| compound | symmetry | case | theory | peak thermoelectric power factor (PF) for electrons at 600 K with a constant relaxation time of 10 fs [μW/(cm K²)] | maximum p-type power factor at 600 K (τ = 10 fs) [μW/(cm K²)] |
|---|---|---|---|---|---|
| Tl₃NbSe₄ | I4̄3m | temperature: 600, doping: 21 | a relaxation time of 10 fs in r2SCAN with spin-orbit coupling | 38.2 | 49.7 |
| 1T-tin diselenide | - | - | a relaxation time of 10 fs in r2SCAN with spin-orbit coupling | 42.2 | 51.4 |
| thallium indium diselenide | R3m | temperature: 600, doping: 19 | a relaxation time of 10 fs in r2SCAN with spin-orbit coupling | 43.6 | 19.6 |
| NaCl-type neodymium nitride | - | temperature: 600, doping: 20 | a relaxation time of 10 fs in r2SCAN with spin-orbit coupling | 18.7 | 98.8 |